Simulation summary

Q: What does r2SCAN meta-GGA give for InZn₃Sc₄ in R-3m, No. 166?
A: The n(Sc 3d) per atom summed over filled states is 2.1, the band center ε_3d − EF of occupied Sc states is -1.59 eV, the n(Zn 3d) per atom summed over filled states is 9.9, the band center ε_3d − EF of occupied Zn states is -7.28 eV, the n(In 5s) per atom summed over filled states is 1.3 and the band center ε_5s − EF of occupied In states is -6.12 eV.

Q: What does r²SCAN+rVV10 give for C₁₂H₆KN₄O₂S in P2₁/m, No. 11?
A: The n(K 3p) per atom summed over filled states is 6.0, the potassium 3p band centre (filled states only, valence band top at zero) is -13.07 eV, the n(C 2p) per atom summed over filled states is 2.5, the carbon 2p band centre (filled states only, valence band top at zero) is -6.10 eV, the n(O 2p) per atom summed over filled states is 4.8 and the oxygen 2p band centre (filled states only, valence band top at zero) is -4.94 eV.

Task: estimate the r2SCAN meta-GGA result for YLa₃S₄ in Cmmm, No. 65.
Answer: n(La 5d) per atom summed over filled states 2.1, n(La 4f) per atom summed over filled states 0.2, band center ε_4f − EF of occupied La states -2.43 eV, n(Y 4d) per atom summed over filled states 2.0, n(S 3p) per atom summed over filled states 4.5 and band center ε_3p − EF of occupied S states -4.85 eV

Q: What does r2SCAN meta-GGA give for Y₃Sr in P-6m2, No. 187?
A: The n(Y 4d) per atom summed over filled states is 2.0 and the band center ε_4d − EF of occupied Y states is -0.83 eV.

Task: estimate the r2SCAN meta-GGA result for Hf₂C in P-3m1, No. 164.
Answer: n(Hf 5d) per atom summed over filled states 2.9, band center ε_5d − EF of occupied Hf states -2.30 eV, n(C 2p) per atom summed over filled states 3.3 and band center ε_2p − EF of occupied C states -3.44 eV

Task: estimate the r2SCAN meta-GGA result for Sn₇AuHf₁₀ in P-31m, No. 162.
Answer: n(Hf 5d) per atom summed over filled states 3.2, band center ε_5d − EF of occupied Hf states -1.97 eV, n(Au 5d) per atom summed over filled states 9.5, band center ε_5d − EF of occupied Au states -5.57 eV, n(Sn 5s) per atom summed over filled states 1.3 and band center ε_5s − EF of occupied Sn states -8.02 eV

Task: estimate the r2SCAN meta-GGA result for Zr₂CSb in P6₃/mmc, No. 194.
Answer: n(Zr 4d) per atom summed over filled states 3.0, n(C 2p) per atom summed over filled states 3.3, band center ε_2p − EF of occupied C states -3.31 eV, n(Sb 5s) per atom summed over filled states 1.6, band center ε_5s − EF of occupied Sb states -9.87 eV and n(Sb 5p) per atom summed over filled states 3.5

Q: What does r2SCAN meta-GGA give for Ta₂Sn₂Pb₄O₁₃ in Imm2, No. 44?
A: The n(Pb 6s) per atom summed over filled states is 1.8, the lead 6s band centre (filled states only, valence band top at zero) is -5.57 eV, the n(Pb 6p) per atom summed over filled states is 1.0, the lead 6p band centre (filled states only, valence band top at zero) is -2.93 eV, the n(Sn 5s) per atom summed over filled states is 0.6 and the tin 5s band centre (filled states only, valence band top at zero) is -6.44 eV.

Task: estimate the r2SCAN meta-GGA result for In₃Cu₂Sr₃ in C2/m, No. 12.
Answer: n(Cu 3d) per atom summed over filled states 9.8, band center ε_3d − EF of occupied Cu states -3.10 eV, n(In 5s) per atom summed over filled states 1.6, band center ε_5s − EF of occupied In states -5.28 eV, n(In 5p) per atom summed over filled states 2.8 and band center ε_5p − EF of occupied In states -1.59 eV

Task: estimate the r2SCAN meta-GGA result for In₂MgCa in P4/mmm, No. 123.
Answer: n(In 5s) per atom summed over filled states 1.5, band center ε_5s − EF of occupied In states -5.39 eV, n(In 5p) per atom summed over filled states 2.8 and band center ε_5p − EF of occupied In states -2.37 eV

Task: estimate the r2SCAN meta-GGA result for Fe₆MgLa₁₂ in Im-3, No. 204.
Answer: n(La 5d) per atom summed over filled states 2.4, band center ε_5d − EF of occupied La states -1.33 eV, n(La 4f) per atom summed over filled states 0.1, band center ε_4f − EF of occupied La states -1.04 eV, n(Fe 3d) per atom summed over filled states 6.8 and band center ε_3d − EF of occupied Fe states -2.19 eV

Task: estimate the r²SCAN+rVV10 result for YSr₄S₅ in I4/m, No. 87.
Answer: n(Y 4d) per atom summed over filled states 1.9, n(S 3p) per atom summed over filled states 5.2 and band center ε_3p − EF of occupied S states -4.51 eV

Task: estimate the r2SCAN meta-GGA result for In₂Pt₅Pd₅ in C2/m, No. 12.
Answer: n(In 5p) per atom summed over filled states 2.0 and band center ε_5p − EF of occupied In states -4.08 eV

Task: estimate the r2SCAN meta-GGA result for Ba2Pt6ZnSn in C2/m.
Answer: n(Sn 5s) per atom summed over filled states 1.5, band center ε_5s − EF of occupied Sn states -8.08 eV, n(Sn 5p) per atom summed over filled states 2.9 and band center ε_5p − EF of occupied Sn states -3.45 eV

Task: estimate the r2SCAN meta-GGA result for AlTaHf₂ in P4/mmm, No. 123.
Answer: n(Hf 5d) per atom summed over filled states 3.1, band center ε_5d − EF of occupied Hf states -1.68 eV, n(Ta 5d) per atom summed over filled states 4.0, band center ε_5d − EF of occupied Ta states -1.30 eV, n(Al 3p) per atom summed over filled states 2.4 and band center ε_3p − EF of occupied Al states -2.46 eV

Task: estimate the r2SCAN meta-GGA result for Ga₂Mg₄Ba in Cmmm, No. 65.
Answer: n(Ba 5p) per atom summed over filled states 6.0, band center ε_5p − EF of occupied Ba states -13.51 eV, n(Ga 4s) per atom summed over filled states 1.5, band center ε_4s − EF of occupied Ga states -6.03 eV, n(Ga 4p) per atom summed over filled states 3.3 and band center ε_4p − EF of occupied Ga states -1.77 eV